Computed values

Crystal; Symmetry; expt.; Method; Result
KBaBi; F4̄3m; -; LDA; "lowest q = 0 optical phonon frequency ν_opt (minus sign if imaginary) 84.19 cm^-1; birefringence (ne − no) 0.000"
cubic KTaO₃; -; shear modulus = 124 GPa, Young's modulus = 316 GPa; PBEsol; "shear modulus 129 GPa; Young's modulus 319 GPa"